Calculated properties

When an O vacancy (VO) in SnO2 glass is calculated with hybrid DFT (HSE06) (remark: this method failed its lab check; a learned potential made the glass; only 2 of 6 sites gave a value), the standard deviation of the thermodynamic transition level ε(0/-2) with respect to the VBM, over sites is 0.23 eV. We ran HSE06+D3(BJ) on a neutral S vacancy (VS) (site 2 of 5) in Sn4PtS10 [P-3m1] (45-atom cell, from the pure elements) (remark: doubtful: it includes the strain energy of another functional's geometry) and found that its E_f is 2.11 eV. When Ir3Ru [P4/mmm] is calculated with HISS, the mean atomic volume is 13.6 Å³/atom. When La3MgP2N6 [P-3m1] is calculated with DFT (r2SCAN), the R(450 nm) is 23 %, the R(550 nm) is 22 %, the R(633 nm) is 19 % and the R(650 nm) is 19 %.